{"compound": "zinc-blende CuCl", "method": "r²SCAN+D3(BJ)", "cell volume V [Å³]": 151.8, "number of atoms in the cell": 8, "volume per atom [Å³]": 18.97}
{"compound": "cerium cobalt germanide (Ce2CoGe)", "space_group": "#11", "method": "r²SCAN", "unit cell volume [Å³]": 177.4, "number of formula units Z": 2, "volume per atom [Å³]": 22.18}
{"compound": "InSbSe3", "space_group": "Immm", "method": "MACE-MPA-0 (machine-learned potential)", "unit cell volume [Å³]": 529.7, "number of formula units Z": 4}
{"compound": "GeSi2N4", "space_group": "#9", "method": "PET-MAD-S 1.6 (machine-learned potential)", "unit cell volume (Z = 4) [Å³]": 282.2}
{"compound": "PbIn2CaI3Br3", "space_group": "#1", "method": "PET-OMat-S (machine-learned potential)", "cell volume V (Z = 1) [Å³]": 419.2, "volume per atom [Å³]": 41.92}
{"compound": "Al5As2Sb3", "space_group": "#44", "method": "LDA", "unit cell volume [Å³]": 516.4, "number of formula units Z": 2}
{"compound": "PTlF6", "space_group": "#148", "method": "r²SCAN", "unit cell volume (hexagonal axes, 24 atoms) [Å³]": 512.6}
{"compound": "Co2P2O7", "space_group": "P21/c", "method": "HSE06", "remark": "not the ground state", "unit cell volume (22 atoms) [Å³]": 239.2}
{"compound": "ruthenium germanide (RuGe2)", "space_group": "#12", "method": "LDA", "volume of the unit cell [Å³]": 182.8, "number of formula units Z": 4, "volume per atom [Å³]": 15.24}
{"compound": "MnSrSO2", "space_group": "#123", "method": "PET-OMat-S (machine-learned potential)", "cell volume [Å³]": 77.72, "number of atoms in the cell": 5}
{"compound": "Zn8P8TeSe8S15", "space_group": "P1", "method": "r²SCAN+D4", "volume of the unit cell [Å³]": 862.4, "number of atoms in the cell": 40}
{"compound": "TiPdPb", "space_group": "I-4c2", "method": "r²SCAN", "volume of the conventional unit cell (Z = 16) [Å³]": 958.6, "volume per atom [Å³]": 19.97}
{"compound": "ordered Hf0.5Ti0.5O2", "space_group": "#6", "method": "PBEsol", "volume of the conventional unit cell (6 atoms) [Å³]": 61.02}
{"compound": "NaPdPtZn3", "space_group": "P-6m2", "method": "r²SCAN", "cell volume (6 atoms) [Å³]": 102.7, "volume per atom [Å³]": 17.11}
{"compound": "Ge2Al2Te5", "space_group": "#164", "method": "LDA", "cell volume [Å³]": 233.8, "number of atoms in the cell": 9}
{"compound": "manganese ruthenium sulfide (MnRu2S6)", "space_group": "#58", "method": "r²SCAN", "cell volume V [Å³]": 270.4, "number of formula units Z": 2}